Ba2UMnS6 (Fm-3m, No. 225); DFT (PBEsol); formation enthalpy -1.51 eV per atom
LaFe2Ga2B (P4/mmm, No. 123); r2SCAN meta-GGA; number of electrons in occupied 5d states per La atom 2.3; occupied La 5d band centre relative to E_F -2.62 eV; number of electrons in occupied 4f states per La atom 0.2; occupied La 4f band centre relative to E_F -1.90 eV; number of electrons in occupied 3d states per Fe atom 6.7; occupied Fe 3d band centre relative to E_F -2.55 eV
Ag4Cd3Sn (Pmma, No. 51); r2SCAN meta-GGA (remark: with spin-orbit coupling); energy relative to competing phases 51 meV/atom
Ta10NbPd (P4/mmm, No. 123); r2SCAN meta-GGA; shear modulus 68 GPa; Young's modulus (Y) 184 GPa
CaLaFeTiO6 (Pc, No. 7), evaluated at temperature T = 600 K; r2SCAN+U; frequency at 50% cumulative lattice thermal conductivity 62 1/cm; frequency at 90% cumulative lattice thermal conductivity 291 1/cm
Fe4Pd5Au (P4/mmm); r2SCAN meta-GGA; elastic tensor component C11 286 GPa; elastic tensor component C12 92.9 GPa; elastic tensor component C13 143 GPa; elastic tensor component C33 240 GPa; elastic tensor component C44 74.2 GPa; elastic tensor component C66 31.4 GPa
Ca3Al2N4 (C2/c), Si on Al's site; r2SCAN with HSE06 band edges; trap level E_t − E_v (+1/0) 3.69 eV; trap depth E_c − E_t (+1/0) 0.06 eV
antiperovskite Fe3CuN; rSCAN; average DOS within approximately ±0.2 eV of the Fermi level 0.670 states/eV per atom; spin polarization near the Fermi level -75.44 %; highest spin moment of any atom 2.698 μB
SrBi2S4 (Cmcm, No. 63); r2SCAN+D3(BJ); ρ_calc 5.797 g/cc; ⟨d_NN⟩ 2.778 angstrom; a-axis length 4.018 angstrom; unit-cell parameter b 13.27 angstrom; cell length c 13.62 angstrom; minimum distance from Bi to any other atom 2.699 angstrom
Ni4Zn(101) surface (I4/m, No. 87), t_film = 8.9 Å; optPBE-vdW; net spin moment 0.32 μ_B/atom
TaF5 (tantalum pentafluoride) (Cc, No. 9); r2SCAN+rVV10; mean Ta Bader volume 9.1 Å^3; mean F Bader volume 14.0 Å^3
Ag5Cu (Amm2, No. 38); r2SCAN+SOC; calculated VBM–CBM gap 0.00 eV